| crystal | symmetry | case | method | result |
|---|---|---|---|---|
| NiZnAs | P4/nmm | (001) surface, 16.6 Å film | PBEsol+DMFT | largest lasting moment of a d shell in the paramagnet 0.083 μB; largest instantaneous moment of a d shell 0.957 μB; mass enhancement of the quasiparticles 1.224 |
| RhAgCu₅Al | Pmm2 | +2.25% shear strain between [010] and [001] | PBEsol+DMFT | largest lasting moment of a d shell in the paramagnet 0.099 μB; largest instantaneous moment of a d shell 1.117 μB; mass enhancement of the quasiparticles 1.087 |
| KZnCoH₆ | P312 | at 5 GPa | PBEsol+DMFT | largest lasting moment of a d shell in the paramagnet 0.047 μB; largest instantaneous moment of a d shell 1.180 μB |
| NbWMoSe₆ | P3m1 | - | PBEsol+DMFT | largest lasting moment of a d shell in the paramagnet 0.232 μB; largest instantaneous moment of a d shell 1.765 μB; mass enhancement of the quasiparticles 1.131 |